First-principles data

Lu4O (Pm-3m) by DFT (PBEsol) -> volume of the conventional unit cell 105.7 Å³, number of formula units Z 1
Tl2TiSi3O9 (P63/m) by r2SCAN+rVV10 -> volume of the conventional unit cell 401.1 Å³, number of formula units Z 2
WV3N4 (P-3m1) by GFN1-xTB (tight binding) -> volume of the unit cell (8 atoms) 67.50 Å³
B2 LaIn by r2SCAN meta-GGA -> cell volume (2 atoms) 61.94 Å³
Ti3Pd2Sn3 (P-62m) by r2SCAN meta-GGA -> unit cell volume (8 atoms) 146.7 Å³
Pd6AuZn2 (Fmmm) by MACE-MPA-0 (machine-learned potential) -> unit cell volume (36 atoms) 554.1 Å³
MnGeAs2 (I-42d) by r2SCAN meta-GGA -> volume of the conventional unit cell 375.8 Å³, number of atoms in the cell 16
Cs2RbLaF6 (Fm-3m) by BLYP -> cell volume V 1018 Å³, number of atoms in the cell 40
TiCu3Al8 (C222) by r2SCAN meta-GGA -> unit cell volume 371.8 Å³, number of atoms in the cell 24
Ti2PtPdGa2 (P-6m2) by HSE06 hybrid DFT -> unit cell volume 90.60 Å³, number of atoms in the cell 6
CeO2 (P42/mnm) by PET-OMat-S (machine-learned potential) -> volume of the conventional unit cell (Z = 2) 96.35 Å³
CsYCoS3 (Cmcm) by r2SCAN+rVV10 -> unit-cell volume (24 atoms) 631.4 Å³
Sn3STe2 (Cm) by DFT (PBEsol) -> conventional cell volume (Z = 2) 341.1 Å³
Sc6Ni13Pt3Si7 (R3m) by r2SCAN meta-GGA -> unit cell volume (hexagonal axes) 1155 Å³, number of formula units Z 3
Sn2GeSe3 (P-3m1) by DFT (PBEsol) -> unit cell volume 146.8 Å³, number of formula units Z 1
LaIn2Al (P4/mmm) by r2SCAN meta-GGA -> volume of the unit cell (Z = 1) 101.8 Å³